YAgW2O8 (P2/c) was studied in r²SCAN, where its cell volume (Z = 2) equals 305.8 Å³.
hafnium indium carbide MAX phase (P6₃/mmc, hexagonal) was studied in MS0, where its volume of the conventional unit cell equals 138.5 Å³ and its number of formula units Z equals 2.